Q: What does r2SCAN meta-GGA give for KBaCoH6 (space group F-43m)?
A: The calculated smallest valence-to-conduction band separation at the same k-point is 2.39 eV.

Q: What does r2SCAN+D3(BJ)-ATM give for YGaF6 (space group Fm-3m)?
A: The lowest q = 0 optical phonon frequency ν_opt (minus sign if imaginary) is -37.85 cm^-1, the average electronic part of the relative permittivity is 1.966, the direction-averaged n(0) is 1.402 and the linear birefringence (e-ray index minus o-ray index) is 0.000.

Task: estimate the r2SCAN meta-GGA result for orthorhombic Y₃Zn₃Al₂ intermetallic (space group Cmcm).
Answer: shortest Zn–Al distance 2.56 angstrom and shortest Y–Zn distance 3.07 angstrom

Task: estimate the HSE06+SOC result for free holes in trigonal BiO₆ScTe (space group P3̄1c).
Answer: (PF/τ)_max (600 K) 24 ×10¹⁰ W/(m K² s) and (PF/τ)_max (900 K) 37 ×10¹⁰ W/(m K² s)

Task: estimate the r2SCAN+U+rVV10 result for rhombohedral Cl₈Co₂RbSb (space group R3̄).
Answer: 5p orbital population per Sb atom (occupied states) 1.9, 3p orbital population per Cl atom (occupied states) 5.5 and VBM-referenced center of mass of the occupied Cl 3p partial DOS -2.25 eV

Task: estimate the r2SCAN meta-GGA result for Ca3Ni4Ga2 (space group C2/m) (remark: metallic, and in good metals electrons carry most of the heat).
Answer: K/μ 2.40, longitudinal wave velocity 4.75 km/s, transverse speed of sound 2.46 km/s, Debye sound velocity v_D 2.75 km/s, Debye characteristic temperature 310 K and lower limit of lattice thermal conductivity 0.77 W/m-K

Q: What does HSE12s give for a (112̄0) slab of hexagonal SrGaSi (strontium gallium silicide) (space group P6̄m2) (16.6 Å film)?
A: The calculated band gap is 0.00 eV.

Task: estimate the r2SCAN+U+rVV10 result for a (0001) slab of hexagonal Cs₃W₂Cl₉ (cesium tungsten chloride) (space group P6₃/mmc) (outermost layer Cs, subsurface 3 Cl).
Answer: half the trace of the surface stress tensor (tensile positive) 0.1 N/m